Computed values

Task: estimate the r2SCAN+rVV10 result for C₁₆H₁₂Br₂CuN₄ in P1̄.
Answer: cell volume 756.0 Å³ and number of atoms in the cell 70

Task: estimate the GGA-PBEsol result for SnPbSi4C2Ge4 in Cm.
Answer: unit cell volume (24 atoms) 464.5 Å³

Task: estimate the r²SCAN result for ordered Hf₀.₅Zr₀.₅O₂ in P4/nbm.
Answer: volume of the conventional unit cell 132.7 Å³ and number of atoms in the cell 12

Q: What does GGA-PBEsol give for Ba₂SrInC in P4/mmm?
A: The volume of the unit cell is 164.5 Å³, the number of formula units Z is 1 and the volume per atom is 32.91 Å³.

Q: What does MACE-MPA-0 (machine-learned potential) give for Ga5N2As3 in C2?
A: The unit-cell volume is 366.5 Å³, the number of atoms in the cell is 20 and the volume per atom is 18.32 Å³.

Q: What does r2SCAN+U give for Rb₃MnF₅ in I4/mcm?
A: The volume of the unit cell (Z = 4) is 702.4 Å³.

Q: What does MACE-MPA-0 (machine-learned potential) give for AgAu₂PdIn₂ in P3m1?
A: The unit cell volume is 112.2 Å³ and the number of formula units Z is 1.

Task: estimate the SevenNet-l3i5 (machine-learned potential) result for Ti₄W in I4/m.
Answer: cell volume 165.8 Å³ and number of formula units Z 2